Calculated properties

Br1 Eu1 O3 Ti1 [C2/m, monoclinic] was studied in DFT-r2SCAN, where its E above hull equals 1 meV per atom, its crystal binding energy relative to isolated atoms equals 5.80 eV/atom and its crystal density equals 5.57 g/cm³.
C2 Cs2 O6 Zn1 [R-3m, rhombohedral] was studied in r2SCAN+rVV10, where its calculated smallest valence-to-conduction band separation at the same k-point equals 3.85 eV.
Interstitial Te in CaTe2O5 [P21/c] was studied in r2SCAN with HSE06 band edges, where its ZPL for capture of a valence-band hole (initial charge state +1) equals 2.55 eV, its Franck–Condon relaxation energy on hole trapping by the +1 charge state equals 1.00 eV, its mean phonon energy ħω for hole capture at q = +1 equals 39 meV, its peak emission energy Eem for hole capture at charge +1 (if radiative) equals 1.55 eV and its full width at half maximum of the emission band at 300 K for hole capture at charge +1 equals 0.58 eV.
Within r2SCAN with HSE06 band edges, an O-site vacancy in O9 Pb3 Ti2 Zr1 [Cm, monoclinic] (site 2a at 0.12 0 0.66) (remark: further charges may be stable) is found to have a (+2/0) transition level above the valence band of 2.71 eV and a (+2/0) transition level below the conduction band of 0.68 eV.